* Ba2AlRuO6 (R-3m): DFT (r2SCAN) Cv(50 K) 34 J/(mol K), Cv(100 K) 84 J/(mol K), Cv(200 K) 158 J/(mol K), Cv(298 K) 196 J/(mol K), Cv(600 K) 233 J/(mol K), Cv(1000 K) 243 J/(mol K)
* Cu2MnSiSe4 (Pmn21): DFT (r2SCAN) Cv(50 K) 66.4 J/(mol K), Cv(100 K) 126.4 J/(mol K), Cv(200 K) 172.0 J/(mol K), Cv(298 K) 185.6 J/(mol K), Cv(600 K) 196.0 J/(mol K), Cv(1000 K) 198.4 J/(mol K)
* K2O12P4Sr (#82): DFT (r2SCAN) Cv(50 K) 70 J/(mol K), Cv(100 K) 154 J/(mol K), Cv(200 K) 253 J/(mol K), Cv(298 K) 315 J/(mol K), Cv(600 K) 408 J/(mol K), Cv(1000 K) 446 J/(mol K)
* Ba2MnNbO6 (#15): r2SCAN+U Cv(50 K) 35 J/(mol K), Cv(100 K) 94 J/(mol K), Cv(200 K) 169 J/(mol K), Cv(298 K) 204 J/(mol K), Cv(600 K) 236 J/(mol K), Cv(1000 K) 244 J/(mol K)
* CsK2O8P2Sc (#164): DFT (r2SCAN) Cv(50 K) 64 J/(mol K), Cv(100 K) 136 J/(mol K), Cv(200 K) 210 J/(mol K), Cv(298 K) 252 J/(mol K), Cv(600 K) 311 J/(mol K), Cv(1000 K) 333 J/(mol K)
* FeTe2Zr6 (#189): DFT (r2SCAN) Cv(50 K) 69.3 J/(mol K), Cv(100 K) 154.8 J/(mol K), Cv(200 K) 203.4 J/(mol K), Cv(298 K) 214.2 J/(mol K), Cv(600 K) 222.3 J/(mol K), Cv(1000 K) 223.2 J/(mol K)
* Al2TiBr8 (C2/c): r2SCAN+U+rVV10 Cv(50 K) 125 J/(mol K), Cv(100 K) 189 J/(mol K), Cv(200 K) 239 J/(mol K), Cv(298 K) 255 J/(mol K), Cv(600 K) 270 J/(mol K), Cv(1000 K) 273 J/(mol K)
* O14RhSi2Sr8 (#5): DFT (r2SCAN) Cv(50 K) 110 J/(mol K), Cv(100 K) 255 J/(mol K), Cv(200 K) 412 J/(mol K), Cv(298 K) 492 J/(mol K), Cv(600 K) 580 J/(mol K), Cv(1000 K) 605 J/(mol K)
* K2ZrF6 (C2/c): DFT (r2SCAN) Cv(50 K) 44.1 J/(mol K), Cv(100 K) 102.6 J/(mol K), Cv(200 K) 168.3 J/(mol K), Cv(298 K) 194.4 J/(mol K), Cv(600 K) 216.0 J/(mol K), Cv(1000 K) 221.4 J/(mol K)
* CrF5In2 (#2): r2SCAN+U+rVV10 Cv(50 K) 57.6 J/(mol K), Cv(100 K) 105.6 J/(mol K), Cv(200 K) 154.4 J/(mol K), Cv(298 K) 175.2 J/(mol K), Cv(600 K) 192.8 J/(mol K), Cv(1000 K) 196.8 J/(mol K)
* Ba3InS6Y (#167): r2SCAN+rVV10 Cv(50 K) 88 J/(mol K), Cv(100 K) 177 J/(mol K), Cv(200 K) 241 J/(mol K), Cv(298 K) 258 J/(mol K), Cv(600 K) 271 J/(mol K), Cv(1000 K) 273 J/(mol K)
* cesium auride oxide (Cs3AuO) (#194): r2SCAN+rVV10 Cv(50 K) 83.0 J/(mol K), Cv(100 K) 104.5 J/(mol K), Cv(200 K) 117.5 J/(mol K), Cv(298 K) 121.5 J/(mol K), Cv(600 K) 124.0 J/(mol K), Cv(1000 K) 124.5 J/(mol K)
* CsNa2Cl3·2H2O (C2/c): DFT (r2SCAN) Cv(50 K) 78 J/(mol K), Cv(100 K) 143 J/(mol K), Cv(200 K) 194 J/(mol K), Cv(298 K) 217 J/(mol K), Cv(600 K) 245 J/(mol K), Cv(1000 K) 262 J/(mol K)
* sodium iron trifluoride (NaFeF3) (#63): r2SCAN+U Cv(50 K) 19.5 J/(mol K), Cv(100 K) 57.0 J/(mol K), Cv(200 K) 96.5 J/(mol K), Cv(298 K) 110.0 J/(mol K), Cv(600 K) 121.0 J/(mol K), Cv(1000 K) 123.5 J/(mol K)
* potassium lutetium sulfide (KLuS2) (#166): DFT (r2SCAN) Cv(50 K) 27.6 J/(mol K), Cv(100 K) 61.2 J/(mol K), Cv(200 K) 86.4 J/(mol K), Cv(298 K) 93.2 J/(mol K), Cv(600 K) 98.0 J/(mol K), Cv(1000 K) 99.2 J/(mol K)
* vanadium(III) bromide (VBr3) (#2): r2SCAN+U+rVV10 Cv(50 K) 38.8 J/(mol K), Cv(100 K) 69.6 J/(mol K), Cv(200 K) 89.6 J/(mol K), Cv(298 K) 94.8 J/(mol K), Cv(600 K) 98.4 J/(mol K), Cv(1000 K) 99.2 J/(mol K) [experiment: VBr3 (R-3): heat capacity = 101.65 J/(mol K) (298 K)]
* InO8Rh3Sr2 (#160): DFT (r2SCAN) Cv(50 K) 46 J/(mol K), Cv(100 K) 111 J/(mol K), Cv(200 K) 216 J/(mol K), Cv(298 K) 273 J/(mol K), Cv(600 K) 326 J/(mol K), Cv(1000 K) 340 J/(mol K)
* BaCu8P4 (#87): DFT (r2SCAN) Cv(50 K) 107 J/(mol K), Cv(100 K) 203 J/(mol K), Cv(200 K) 278 J/(mol K), Cv(298 K) 302 J/(mol K), Cv(600 K) 318 J/(mol K), Cv(1000 K) 322 J/(mol K)
* AlHSiSr (#156): DFT (r2SCAN) Cv(50 K) 17.6 J/(mol K), Cv(100 K) 39.6 J/(mol K), Cv(200 K) 61.2 J/(mol K), Cv(298 K) 72.4 J/(mol K), Cv(600 K) 88.4 J/(mol K), Cv(1000 K) 94.8 J/(mol K)
* AgMg4Zn (#97): DFT (r2SCAN) Cv(50 K) 42.6 J/(mol K), Cv(100 K) 96.0 J/(mol K), Cv(200 K) 132.0 J/(mol K), Cv(298 K) 141.6 J/(mol K), Cv(600 K) 147.6 J/(mol K), Cv(1000 K) 148.8 J/(mol K)
* barium pyrovanadate (Ba2V2O7) (#2): DFT (r2SCAN) Cv(50 K) 56 J/(mol K), Cv(100 K) 113 J/(mol K), Cv(200 K) 175 J/(mol K), Cv(298 K) 209 J/(mol K), Cv(600 K) 251 J/(mol K), Cv(1000 K) 265 J/(mol K)
* Ba2CaCuF14Ga2 (#15): DFT (r2SCAN) Cv(50 K) 92 J/(mol K), Cv(100 K) 218 J/(mol K), Cv(200 K) 366 J/(mol K), Cv(298 K) 426 J/(mol K), Cv(600 K) 478 J/(mol K), Cv(1000 K) 492 J/(mol K)
* BaCoNa2O8V2 (#147): r2SCAN+U Cv(50 K) 57 J/(mol K), Cv(100 K) 141 J/(mol K), Cv(200 K) 230 J/(mol K), Cv(298 K) 272 J/(mol K), Cv(600 K) 322 J/(mol K), Cv(1000 K) 339 J/(mol K)
* wurtzite boron phosphide (BP) (#186): DFT (r2SCAN) Cv(50 K) 0.6 J/(mol K), Cv(100 K) 5.4 J/(mol K), Cv(200 K) 18.6 J/(mol K), Cv(298 K) 29.0 J/(mol K), Cv(600 K) 42.6 J/(mol K), Cv(1000 K) 47.0 J/(mol K) [experiment: BP (F-43m): heat capacity = 29.6 J/(mol K) (300 K)]